- intermetallic Rh2Cu3Pt3 (space group #21): DFT-HSE06 calculated energy band gap 0.0 eV
- La3VO7 (lanthanum vanadium oxide) (space group #62): DFT-r2SCAN calculated energy band gap 2.5 eV
- NaPS2 (space group #160): DFT-HSE06 calculated energy band gap 1.2 eV
- CuAsTe3 (space group Cmc21): DFT-PBEsol calculated energy band gap 0.0 eV
- CsSiCl3 (space group R3m): DFT-HSE06 calculated energy band gap 3.2 eV
- Ba3As2O8 (space group #166): DD-r2SCANH with spin-orbit coupling calculated energy band gap 8.0 eV
- hcp Ar (space group P63/mmc): SG4 calculated energy band gap 8.9 eV; vs measured: Ar (fcc, Fm-3m): band gap 14.2 eV
- RbSbF6 (space group Fm-3m), on the lattice of CsSbF6: DFT-HSE06 calculated energy band gap 7.8 eV